Computed values

We ran PBEsol on Cd<sub>2</sub>Ge<sub>2</sub>N<sub>3</sub>I<sub>3</sub> (#146) and found that its volume of the conventional unit cell (hexagonal axes) is 699.6 Å³, its number of atoms in the cell is 30 and its volume per atom is 23.32 Å³.

When Li<sub>3</sub>FrS<sub>2</sub> (#164) is calculated with r2SCAN, the cell volume is 200.9 Å³ and the number of atoms in the cell is 6.